We ran r²SCAN on Ti2MnPtSb2 in R3m and found that its plasma frequency is 1.65 eV, its rms electron group velocity at E_F is 2.58 ×10⁵ m/s, its ρ_0λ product is 49.9 ×10⁻¹⁶ Ω m², its lowest Drude plasma frequency is 1.39 eV, its largest intraband plasma frequency is 1.77 eV and its electrical resistivity times electron mean free path (ρ·λ) for transport along the best axis is 46.2 ×10⁻¹⁶ Ω m². We ran r²SCAN on Ta2Ru5B2As in P4/mbm, No. 127 and found that its plasma frequency is 3.35 eV, its rms electron group velocity at E_F is 4.49 ×10⁵ m/s, its ρ_0λ product is 21.1 ×10⁻¹⁶ Ω m², its lowest Drude plasma frequency is 2.18 eV, its largest intraband plasma frequency is 4.92 eV and its electrical resistivity times electron mean free path (ρ·λ) for transport along the best axis is 10.3 ×10⁻¹⁶ Ω m². We ran r²SCAN on Sr2Pd2Ag3 in C2/m and found that its plasma frequency is 4.01 eV, its rms electron group velocity at E_F is 6.30 ×10⁵ m/s, its ρ_0λ product is 20.3 ×10⁻¹⁶ Ω m², its lowest Drude plasma frequency is 3.61 eV, its largest intraband plasma frequency is 4.33 eV and its electrical resistivity times electron mean free path (ρ·λ) for transport along the best axis is 17.3 ×10⁻¹⁶ Ω m². When MgZrNiRh in F-43m, No. 216 is calculated with r²SCAN, the plasma frequency is 5.20 eV, the rms electron group velocity at E_F is 5.14 ×10⁵ m/s and the ρ_0λ product is 9.67 ×10⁻¹⁶ Ω m². We ran r²SCAN on Rh3Cu7 in C2/m, No. 12 and found that its plasma frequency is 3.75 eV, its rms electron group velocity at E_F is 2.59 ×10⁵ m/s, its ρ_0λ product is 10.5 ×10⁻¹⁶ Ω m², its lowest Drude plasma frequency is 3.02 eV, its largest intraband plasma frequency is 4.09 eV and its electrical resistivity times electron mean free path (ρ·λ) for transport along the best axis is 8.87 ×10⁻¹⁶ Ω m². When Ba2CaMg16 in R3m, No. 160 is calculated with r²SCAN, the plasma frequency is 3.24 eV, the rms electron group velocity at E_F is 4.57 ×10⁵ m/s, the ρ_0λ product is 22.9 ×10⁻¹⁶ Ω m², the lowest Drude plasma frequency is 3.05 eV, the largest intraband plasma frequency is 3.60 eV and the electrical resistivity times electron mean free path (ρ·λ) for transport along the best axis is 19.1 ×10⁻¹⁶ Ω m². When La2SnTe in R-3m, No. 166 is calculated with r2SCAN+rVV10, the plasma frequency is 1.46 eV, the rms electron group velocity at E_F is 4.27 ×10⁵ m/s, the ρ_0λ product is 102 ×10⁻¹⁶ Ω m², the lowest Drude plasma frequency is 1.30 eV, the largest intraband plasma frequency is 1.54 eV and the electrical resistivity times electron mean free path (ρ·λ) for transport along the best axis is 92.6 ×10⁻¹⁶ Ω m². When MgPt2O6 in P-31m is calculated with r²SCAN, the plasma frequency is 1.44 eV, the rms electron group velocity at E_F is 1.86 ×10⁵ m/s, the ρ_0λ product is 45.6 ×10⁻¹⁶ Ω m², the lowest Drude plasma frequency is 1.19 eV, the largest intraband plasma frequency is 1.83 eV and the electrical resistivity times electron mean free path (ρ·λ) for transport along the best axis is 28.4 ×10⁻¹⁶ Ω m². We ran r²SCAN on Y3Ru3Zn in Cmcm, No. 63 and found that its plasma frequency is 3.02 eV, its rms electron group velocity at E_F is 3.30 ×10⁵ m/s, its ρ_0λ product is 20.1 ×10⁻¹⁶ Ω m², its lowest Drude plasma frequency is 2.77 eV, its largest intraband plasma frequency is 3.42 eV and its electrical resistivity times electron mean free path (ρ·λ) for transport along the best axis is 17.6 ×10⁻¹⁶ Ω m². When TiNi7 in Fm-3m is calculated with r²SCAN, the plasma frequency is 3.43 eV, the rms electron group velocity at E_F is 2.16 ×10⁵ m/s, the ρ_0λ product is 10.9 ×10⁻¹⁶ Ω m² and the transport spin polarization is 2 %. When Sr4InN in Cmcm, No. 63 is calculated with r2SCAN+rVV10, the plasma frequency is 1.78 eV, the rms electron group velocity at E_F is 2.80 ×10⁵ m/s, the ρ_0λ product is 49.9 ×10⁻¹⁶ Ω m², the lowest Drude plasma frequency is 0.84 eV, the largest intraband plasma frequency is 2.62 eV and the electrical resistivity times electron mean free path (ρ·λ) for transport along the best axis is 26.4 ×10⁻¹⁶ Ω m². We ran r²SCAN on Ba4IrAu in I4/mcm, No. 140 and found that its plasma frequency is 2.32 eV, its rms electron group velocity at E_F is 4.10 ×10⁵ m/s, its ρ_0λ product is 39.2 ×10⁻¹⁶ Ω m², its lowest Drude plasma frequency is 2.31 eV, its largest intraband plasma frequency is 2.33 eV and its electrical resistivity times electron mean free path (ρ·λ) for transport along the best axis is 38.3 ×10⁻¹⁶ Ω m². We ran r²SCAN on TiNi7Sb2As2 in I4/mmm, No. 139 and found that its plasma frequency is 4.18 eV, its rms electron group velocity at E_F is 5.04 ×10⁵ m/s, its ρ_0λ product is 16.0 ×10⁻¹⁶ Ω m², its lowest Drude plasma frequency is 1.56 eV, its largest intraband plasma frequency is 5.00 eV and its electrical resistivity times electron mean free path (ρ·λ) for transport along the best axis is 11.3 ×10⁻¹⁶ Ω m². When Ba2Pt in P42/mnm is calculated with r²SCAN, the plasma frequency is 2.08 eV, the rms electron group velocity at E_F is 4.60 ×10⁵ m/s, the ρ_0λ product is 53.1 ×10⁻¹⁶ Ω m², the lowest Drude plasma frequency is 2.02 eV, the largest intraband plasma frequency is 2.12 eV and the electrical resistivity times electron mean free path (ρ·λ) for transport along the best axis is 51.1 ×10⁻¹⁶ Ω m². We ran r²SCAN on BaPtGaAl2 in I4mm, No. 107 and found that its plasma frequency is 4.72 eV, its rms electron group velocity at E_F is 6.66 ×10⁵ m/s, its ρ_0λ product is 15.4 ×10⁻¹⁶ Ω m², its lowest Drude plasma frequency is 4.35 eV, its largest intraband plasma frequency is 4.89 eV and its electrical resistivity times electron mean free path (ρ·λ) for transport along the best axis is 13.6 ×10⁻¹⁶ Ω m². We ran r²SCAN on CaMg14Cu in Amm2 and found that its plasma frequency is 4.83 eV, its rms electron group velocity at E_F is 7.11 ×10⁵ m/s, its ρ_0λ product is 16.1 ×10⁻¹⁶ Ω m², its lowest Drude plasma frequency is 4.01 eV, its largest intraband plasma frequency is 5.34 eV and its electrical resistivity times electron mean free path (ρ·λ) for transport along the best axis is 13.9 ×10⁻¹⁶ Ω m². When Ni12ZnIn3 in P4/mmm, No. 123 is calculated with r²SCAN, the plasma frequency is 4.14 eV, the rms electron group velocity at E_F is 3.60 ×10⁵ m/s, the ρ_0λ product is 12.4 ×10⁻¹⁶ Ω m², the lowest Drude plasma frequency is 3.69 eV, the largest intraband plasma frequency is 4.34 eV and the electrical resistivity times electron mean free path (ρ·λ) for transport along the best axis is 11.1 ×10⁻¹⁶ Ω m². When HfNb2Ir in F-43m, No. 216 is calculated with r²SCAN, the plasma frequency is 4.97 eV, the rms electron group velocity at E_F is 4.56 ×10⁵ m/s and the ρ_0λ product is 10.6 ×10⁻¹⁶ Ω m². We ran r2SCAN+U on V6O13 in C2/m, No. 12 and found that its plasma frequency is 1.30 eV, its rms electron group velocity at E_F is 2.82 ×10⁵ m/s, its ρ_0λ product is 96.3 ×10⁻¹⁶ Ω m², its lowest Drude plasma frequency is 0.18 eV, its largest intraband plasma frequency is 2.13 eV and its electrical resistivity times electron mean free path (ρ·λ) for transport along the best axis is 38.2 ×10⁻¹⁶ Ω m². We ran r2SCAN+U on Ca3LaMn2Ir2O12 in P1 and found that its plasma frequency is 0.88 eV, its rms electron group velocity at E_F is 1.23 ×10⁵ m/s, its ρ_0λ product is 84.2 ×10⁻¹⁶ Ω m², its lowest Drude plasma frequency is 0.65 eV, its largest intraband plasma frequency is 1.06 eV and its electrical resistivity times electron mean free path (ρ·λ) for transport along the best axis is 62.3 ×10⁻¹⁶ Ω m². We ran r²SCAN on AgZn3Ga12 in C2/m, No. 12 and found that its plasma frequency is 8.01 eV, its rms electron group velocity at E_F is 11.4 ×10⁵ m/s, its ρ_0λ product is 9.42 ×10⁻¹⁶ Ω m², its lowest Drude plasma frequency is 7.54 eV, its largest intraband plasma frequency is 8.38 eV and its electrical resistivity times electron mean free path (ρ·λ) for transport along the best axis is 8.51 ×10⁻¹⁶ Ω m². When RuRh4Al5 in P4/mmm, No. 123 is calculated with r²SCAN, the plasma frequency is 4.35 eV, the rms electron group velocity at E_F is 6.59 ×10⁵ m/s, the ρ_0λ product is 20.1 ×10⁻¹⁶ Ω m², the lowest Drude plasma frequency is 4.12 eV, the largest intraband plasma frequency is 4.46 eV and the electrical resistivity times electron mean free path (ρ·λ) for transport along the best axis is 18.6 ×10⁻¹⁶ Ω m². When Mn in I-43m is calculated with r²SCAN, the plasma frequency is 1.28 eV, the rms electron group velocity at E_F is 0.97 ×10⁵ m/s, the ρ_0λ product is 32.9 ×10⁻¹⁶ Ω m² and the transport spin polarization is -25 %. We ran r²SCAN on RhPtGa2 in P4/mmm, No. 123 and found that its plasma frequency is 6.71 eV, its rms electron group velocity at E_F is 9.01 ×10⁵ m/s, its ρ_0λ product is 10.7 ×10⁻¹⁶ Ω m², its lowest Drude plasma frequency is 5.24 eV, its largest intraband plasma frequency is 8.96 eV and its electrical resistivity times electron mean free path (ρ·λ) for transport along the best axis is 6.38 ×10⁻¹⁶ Ω m². When YCo2In5 in Immm, No. 71 is calculated with r²SCAN, the plasma frequency is 2.64 eV, the rms electron group velocity at E_F is 3.38 ×10⁵ m/s, the ρ_0λ product is 26.3 ×10⁻¹⁶ Ω m², the lowest Drude plasma frequency is 2.40 eV, the largest intraband plasma frequency is 2.90 eV and the electrical resistivity times electron mean free path (ρ·λ) for transport along the best axis is 22.9 ×10⁻¹⁶ Ω m². When La2TaIr3Si4 in P-4m2, No. 115 is calculated with r²SCAN, the plasma frequency is 3.43 eV, the rms electron group velocity at E_F is 3.52 ×10⁵ m/s, the ρ_0λ product is 16.9 ×10⁻¹⁶ Ω m², the lowest Drude plasma frequency is 2.32 eV, the largest intraband plasma frequency is 3.86 eV and the electrical resistivity times electron mean free path (ρ·λ) for transport along the best axis is 14.2 ×10⁻¹⁶ Ω m². We ran r²SCAN on La3Ni3Cu in Cmcm, No. 63 and found that its plasma frequency is 2.72 eV, its rms electron group velocity at E_F is 2.94 ×10⁵ m/s, its ρ_0λ product is 21.1 ×10⁻¹⁶ Ω m², its lowest Drude plasma frequency is 2.46 eV, its largest intraband plasma frequency is 3.13 eV and its electrical resistivity times electron mean free path (ρ·λ) for transport along the best axis is 16.5 ×10⁻¹⁶ Ω m². We ran r²SCAN on BaAuSn2 in Cmcm, No. 63 and found that its plasma frequency is 3.91 eV, its rms electron group velocity at E_F is 7.10 ×10⁵ m/s, its ρ_0λ product is 23.9 ×10⁻¹⁶ Ω m², its lowest Drude plasma frequency is 2.28 eV, its largest intraband plasma frequency is 4.65 eV and its electrical resistivity times electron mean free path (ρ·λ) for transport along the best axis is 17.1 ×10⁻¹⁶ Ω m². We ran r²SCAN on Y3ZnIn3 in C2/m, No. 12 and found that its plasma frequency is 2.45 eV, its rms electron group velocity at E_F is 3.59 ×10⁵ m/s, its ρ_0λ product is 31.3 ×10⁻¹⁶ Ω m², its lowest Drude plasma frequency is 2.17 eV, its largest intraband plasma frequency is 2.78 eV and its electrical resistivity times electron mean free path (ρ·λ) for transport along the best axis is 25.7 ×10⁻¹⁶ Ω m². We ran r²SCAN on CaPt3As in P4/nmm and found that its plasma frequency is 3.69 eV, its rms electron group velocity at E_F is 4.15 ×10⁵ m/s, its ρ_0λ product is 16.2 ×10⁻¹⁶ Ω m², its lowest Drude plasma frequency is 3.58 eV, its largest intraband plasma frequency is 3.92 eV and its electrical resistivity times electron mean free path (ρ·λ) for transport along the best axis is 13.4 ×10⁻¹⁶ Ω m². We ran r²SCAN on YSc4Pd5 in P4/mmm, No. 123 and found that its plasma frequency is 5.18 eV, its rms electron group velocity at E_F is 5.89 ×10⁵ m/s, its ρ_0λ product is 11.3 ×10⁻¹⁶ Ω m², its lowest Drude plasma frequency is 3.18 eV, its largest intraband plasma frequency is 5.93 eV and its electrical resistivity times electron mean free path (ρ·λ) for transport along the best axis is 8.82 ×10⁻¹⁶ Ω m². When YbCu2Ge2 in I4/mmm, No. 139 is calculated with r²SCAN, the plasma frequency is 4.79 eV, the rms electron group velocity at E_F is 5.58 ×10⁵ m/s, the ρ_0λ product is 12.3 ×10⁻¹⁶ Ω m², the lowest Drude plasma frequency is 4.44 eV, the largest intraband plasma frequency is 5.42 eV and the electrical resistivity times electron mean free path (ρ·λ) for transport along the best axis is 9.36 ×10⁻¹⁶ Ω m².